r2SCAN+U gives Pb2MnUO6 (C2/m, monoclinic) a volume per atom of 15 Å³ per atom.
DFT (r2SCAN) predicts that CdIn4P4S (R3m, rhombohedral) (remark: signs depend on the cell's orientation) has a second harmonic generation (SHG) coefficient d33 of 72.6 pm/V, a second harmonic generation (SHG) coefficient d22 of -56.2 pm/V and a second harmonic generation (SHG) coefficient d31 of -38.1 pm/V.
HSE06 + spin-orbit coupling predicts that holes in Ba4SeS3 (Cmmm) has a peak thermoelectric power factor per relaxation time at 300 K of 19 ×10¹⁰ W/(m K² s), a peak thermoelectric power factor per relaxation time at 600 K of 49 ×10¹⁰ W/(m K² s) and a peak thermoelectric power factor per relaxation time at 900 K of 71 ×10¹⁰ W/(m K² s).
DFT (r2SCAN) gives a (131) slab of ErNiSi3 (Cmmm, orthorhombic) (NiSi3 termination above 2 Er) a WF of 4.1 eV.
DFT (r2SCAN) predicts that Sr3Zn3Ga2 (Cmcm) has a resistivity × MFP, worst axis of 47.2 ×10⁻¹⁶ Ω m².
r2SCAN with HSE06 band edges predicts that a Eu_Zn center in MgZn2S3 (Imm2, orthorhombic) has a no. of unpaired electrons for defect charge +1 of 6 and a no. of unpaired electrons for defect charge 0 of 7.
DFT (r2SCAN) predicts that Sc8AsTe4Se3 (R-3m, rhombohedral) has a D(EF) of 0.48 per eV per atom.
hybrid DFT (HSE06) predicts that a (100) slab of CoPTe (Pmn21, orthorhombic) (9.0 Å thick) (remark: doubtful: it includes the strain energy of another functional's geometry) has an E_surf of 1.2 J/m2.
DFT (r2SCAN) predicts that the Mössbauer hyperfine parameters of 193Ir in Ta2Ir2InSb (I-42d, tetragonal) has an isomer shift (IS) at the Ir site relative to Ir metal of 1.12 mm/s.
DFT (r2SCAN) gives Ba4Bi3SiO12 (R-3, rhombohedral) (wavelength: 555, thickness: 200) a reflectance difference between polarizations at 555 nm of 12 points.
r2SCAN+rVV10 gives P-6c2 BaTiSi3O9(0001) on Cmc21 Rb2S3(110) a work of separation W_sep of 0.45 J/m2, a minimum distance across the interface d_min of 2.57 angstrom and an interfacial dipole shift of 1.23 eV.
DFT (r2SCAN) gives Hf3GeB (Cmcm, orthorhombic) an unscreened free-carrier plasma energy ħω_p of 3.36 eV, a lowest bare plasma energy over all polarisations of 2.64 eV, a lowest plasmon frequency of 18.35 eV, a solar absorptance αs (opaque) of 49 %, a T_lum (film thickness 10 nm) of 29 % and a hyperbolic bandwidth of 0.00 eV.
DFT (r2SCAN) gives La5Ge3C (P63/mcm) an electric field gradient Vzz at Ge of 10.2 ×10²¹ V/m², an asymmetry parameter of the electric field gradient at Ge of 0.17, a magnitude of the Ge quadrupole coupling constant of 48.3 MHz, a frequency of the uppermost Ge NQR line of 8.04 MHz, an electric field gradient Vzz at C of -0.88 ×10²¹ V/m² and an asymmetry parameter of the electric field gradient at C of 0.00.
DFT (r2SCAN) predicts that Ti2Cu2In (P4/mbm, tetragonal) has an average atomic basin volume of titanium from Bader analysis of 11.3 Å³, an average atomic basin volume of copper from Bader analysis of 16.9 Å³ and an average atomic basin volume of indium from Bader analysis of 21.7 Å³.
DFT (r2SCAN) predicts that Na2PdC2 (P-3m1, trigonal) has a hole polaron coupling constant α of 1.7 and a Fröhlich coupling constant αe of 0.75.
DFT (r2SCAN) gives Al substituting for Li in MgLi3 (Pm-3m) (1 in 24) a density of states N(E) averaged over approximately EF ± 0.4 eV of 0.389 states/eV per atom.
r2SCAN + spin-orbit coupling gives C9H14CdN3NaO10 (P-1, triclinic) an energy separation of the spin-split valence bands of 0.00 meV, a linear-in-k valence-band spin-splitting parameter of 0.00 eV Å, a SOC-induced conduction-band spin splitting of 0.00 meV and a CB spin-splitting coefficient α of 0.00 eV Å.
r2SCAN+rVV10 gives C10H15ClN4O4 (P21, monoclinic) an energy above the ground-state hull of 354 meV/atom, a cohesive energy Ec of 4.46 eV/atom and a mass per unit volume of 1.64 g/cm^3.
r2SCAN+rVV10 gives a NbC(100) [Fm-3m]/TiAl3(001) [I4/mmm] stack a work of separation W_sep of 2.84 J/m2, a minimum distance across the interface d_min of 2.14 angstrom and a CPD of -0.65 eV.
r2SCAN+rVV10 and r2SCAN predicts that Ag4TiTe4 (I-42m) has an electron–LO-phonon coupling constant αe of 0.331, an Eb (electron polaron) of 5.9 meV, an electron effective mass including polaronic renormalisation of 1.0 m0, a hole–LO-phonon Fröhlich coupling αh of 0.301, a hole polaron binding energy of 5.4 meV and a hole polaron effective mass of 0.84 m0.
r2SCAN+U predicts that Fe11O16 (Cc, monoclinic) has a ΔEf of -1.6 eV/atom.
DFT (r2SCAN) predicts that LaCoIrP2 (I-4m2, tetragonal) has an elastic constant C11 of 196 GPa, an elastic constant C12 of 62.8 GPa, an elastic constant C13 of 102 GPa, an elastic constant C33 of 153 GPa, an elastic constant C44 of 29.9 GPa and an elastic constant C66 of 87.5 GPa.
DFT (r2SCAN) gives YMn2Al10 (Cmcm, orthorhombic) a largest sphere-integrated spin magnetic moment of 2.43 μ_B and an energy difference E_non-AM − EAM between the most stable non-altermagnetic and altermagnetic orders of -70 meV per magnetic atom.
DFT (r2SCAN) predicts that AgGe2As3 (Cc, monoclinic) has a nearest-neighbour Ge–As distance of 2.40 angstrom and a nearest-neighbour Ag–As distance of 2.53 angstrom.